According to PET-OMat-S+D3(BJ) (machine-learned potential), Sn3GeO8 (Pmmm) has a conventional cell volume of 141.0 Å³, a number of atoms in the cell of 12 and a volume per atom of 11.75 Å³. At the r²SCAN+rVV10 level, La2MgCoTe (P4/mmm) shows a volume of the unit cell (Z = 1) of 131.2 Å³. According to r²SCAN+rVV10, K2TlInTe4 (I-42m) has a unit cell volume (16 atoms) of 545.8 Å³. According to PET-OMAD-S (machine-learned potential), InAlAsSb (R3m) has a volume of the unit cell (hexagonal axes) of 343.0 Å³ and a number of atoms in the cell of 12. According to HSE, CoAl (P6/mmm) has a unit cell volume of 88.72 Å³ and a number of formula units Z of 3. According to r²SCAN+rVV10, TbNbO4 (P2/c) has a cell volume (12 atoms) of 146.5 Å³. At the r²SCAN+rVV10 level, Si3AsTe6 (P21/m) shows a unit cell volume (Z = 2) of 560.4 Å³. At the MS-B86bl level, Ti3Fe2Ga (P4/mmm) shows a unit cell volume (6 atoms) of 82.57 Å³ and a volume per atom of 13.76 Å³. At the r²SCAN level, ZrTaTi6 (Amm2) shows a conventional cell volume of 289.2 Å³ and a number of atoms in the cell of 16. At the GGA-PBEsol level, Zr2Ti2PdPt3Si4 (Fmm2) shows a conventional cell volume of 843.2 Å³, a number of formula units Z of 4 and a volume per atom of 17.57 Å³. At the GFN1-xTB (tight binding) level, Al4P3Sb (Cm) shows a conventional cell volume of 352.7 Å³, a number of formula units Z of 2 and a volume per atom of 22.05 Å³. At the r²SCAN+rVV10 level, Hf2ZrSe5Te (P3m1) shows a unit cell volume of 236.1 Å³ and a number of atoms in the cell of 9. At the GGA-PBEsol level, MgCdTe2 (Cm) shows a volume of the conventional unit cell (16 atoms) of 541.1 Å³. At the LDA level, NbReS4 (P-6m2) shows a unit cell volume of 103.1 Å³ and a number of atoms in the cell of 6. According to LAK, D022 TaPd3 has a unit cell volume of 127.9 Å³ and a number of atoms in the cell of 8. According to r²SCAN, Hf5Si3 (Pnma) has a volume of the unit cell of 597.1 Å³, a number of atoms in the cell of 32 and a volume per atom of 18.66 Å³. At the r²SCAN+rVV10 level, HgGaAsBr2 (Fddd) shows a unit cell volume (Z = 16) of 2276 Å³ and a volume per atom of 28.45 Å³. According to r²SCAN, AgMgF3 (R-3c) has a volume of the unit cell (hexagonal axes) of 357.3 Å³ and a number of formula units Z of 6. According to Stillinger-Weber (force field), CdZn4SeTe4 (R3m) has a unit-cell volume (hexagonal axes) of 845.5 Å³ and a number of formula units Z of 3. At the SevenNet-0 (machine-learned potential) level, Sc2O3 (Pbca) shows a unit cell volume of 470.0 Å³, a number of atoms in the cell of 40 and a volume per atom of 11.75 Å³. At the MEAM (force field) level, CrCo3 (I4/mmm) shows a unit cell volume of 89.02 Å³ and a number of atoms in the cell of 8. According to PET-MAD-S 1.6 (machine-learned potential), MgZn3O4 (P3m1) has a unit cell volume of 94.39 Å³ and a number of atoms in the cell of 8. According to r²SCAN, Ra2BaUO6 (P1) has a unit-cell volume (Z = 2) of 422.6 Å³. According to MACE-MPA-0 (machine-learned potential), PbSnSe2 (R-3m) has a unit cell volume (hexagonal axes) of 347.5 Å³ and a number of formula units Z of 3.